First-principles data

Crystal; Symmetry; Theory; Remark; Result
BaMgSi; Pnma; r2SCAN+rVV10; -; volume of the unit cell (12 atoms) 328.7 Å³
Mo4S7Te; P3m1; GFN1-xTB (tight binding); doubtful: it relaxed to a cell whose proportions differ from the given one's by over 8%; "conventional cell volume 216.3 Å³; number of formula units Z 1"
Rb3CaNi2F9; P-3m1; r2SCAN+U; -; "cell volume 221.0 Å³; number of formula units Z 1; volume per atom 14.73 Å³"
BaIn3Bi; Fmm2; HSE; -; unit cell volume (20 atoms) 664.5 Å³
SrGeV₂O₈; C2/m; r²SCAN; -; "unit cell volume 331.1 Å³; number of formula units Z 2"
CuGaAsCl; R3m; PBE+D3(BJ); -; "unit cell volume (hexagonal axes) 213.5 Å³; number of atoms in the cell 12"
C2H3AgClN; P21/m; PET-OMat-S+D3(BJ) (machine-learned potential); -; cell volume V (16 atoms) 213.8 Å³
Mg3FeSi2O8; Pmc21; SevenNet-0 (machine-learned potential); -; "conventional cell volume 305.0 Å³; number of atoms in the cell 28"
Zn₃MnCr₈Te₁₆; R3m; r2SCAN+rVV10; -; "unit-cell volume (hexagonal axes) 2207 Å³; number of atoms in the cell 84"
HfAg; P4/nmm; r²SCAN; -; "volume of the unit cell 77.24 Å³; number of formula units Z 2; volume per atom 19.31 Å³"
ordered HfSn₀.₅Si₀.₅O₄; I-4m2; GGA-PBEsol; -; unit-cell volume (24 atoms) 283.9 Å³
Nb₂PtCo₃; R-3m; MACE-MPA-0 (machine-learned potential); -; "cell volume (hexagonal axes, Z = 3) 247.6 Å³; volume per atom 13.76 Å³"